{"compound": "Li5PS", "space_group": "P4/mmm", "method": "PBEsol+D3(BJ)", "mean electronic relative permittivity": 5.776, "long-wavelength refractive index (mean over directions)": 2.403, "birefringence (extraordinary less ordinary index)": -0.013}
{"compound": "BaTiP2S8", "space_group": "P-3", "system": "+1.5% biaxial strain in the (0001) plane", "method": "DFT (PBEsol)", "remark": "doubtful", "mean electronic relative permittivity": 11.24, "long-wavelength refractive index (mean over directions)": 3.352}
{"compound": "SnSr2O2S2", "space_group": "C2/m", "method": "DFT (PBEsol)", "mean electronic relative permittivity": 5.285, "long-wavelength refractive index (mean over directions)": 2.299}
{"compound": "KRbMgZn2Se4", "space_group": "Cm", "method": "DFT (PBEsol)", "mean electronic relative permittivity": 5.413, "long-wavelength refractive index (mean over directions)": 2.327}
{"compound": "potassium indium hydride (KInH2)", "space_group": "Cmcm", "method": "SG4", "remark": "doubtful", "mean electronic relative permittivity": 6.643, "long-wavelength refractive index (mean over directions)": 2.577}
{"compound": "lithium aluminum gallium selenide (Li2AlGaSe4)", "space_group": "I-4", "method": "SOGGA11", "mean electronic relative permittivity": 4.937, "long-wavelength refractive index (mean over directions)": 2.222, "birefringence (extraordinary less ordinary index)": 0.060}
{"compound": "cesium indium bromide (CsIn4Br5)", "space_group": "I4/m", "method": "DFT (PBEsol)", "mean electronic relative permittivity": 5.445, "long-wavelength refractive index (mean over directions)": 2.333}
{"compound": "magnesium cadmium phosphide (Mg2CdP2)", "space_group": "P3m1", "method": "DFT (PBEsol)", "remark": "doubtful", "mean electronic relative permittivity": 11.79, "mean lattice thermal conductivity at 300 K [W/(m K)]": 1.677, "lattice thermal conductivity across the c axis at 300 K [W/(m K)]": 1.620, "mean lattice thermal conductivity at 300 K with a single isotope of each element [W/(m K)]": 1.686, "long-wavelength refractive index (mean over directions)": 3.433}
{"compound": "GaInMg4As2N8", "space_group": "Pm", "method": "r2SCAN+D3(BJ)-ATM", "mean electronic relative permittivity": 4.847, "long-wavelength refractive index (mean over directions)": 2.201}
{"compound": "rubidium palladium hydride (Rb2PdH4)", "space_group": "P42/mnm", "method": "DFT (PBEsol)", "mean electronic relative permittivity": 2.914, "long-wavelength refractive index (mean over directions)": 1.707, "birefringence (extraordinary less ordinary index)": 0.029}
{"compound": "zinc-blende ZnSe", "space_group": "F-43m", "system": "+3% uniaxial strain along [001]", "method": "SOGGA", "remark": "doubtful", "mean electronic relative permittivity": 7.471, "long-wavelength refractive index (mean over directions)": 2.733, "measured": "unstrained ZnSe (F-43m): refractive index 2.4 (mean value); unstrained ZnSe (cubic, F-43m): electronic permittivity 5.9"}
{"compound": "Au2In2S3Se", "space_group": "C2", "method": "DFT (PBEsol)", "remark": "doubtful", "mean electronic relative permittivity": 9.440, "long-wavelength refractive index (mean over directions)": 3.072}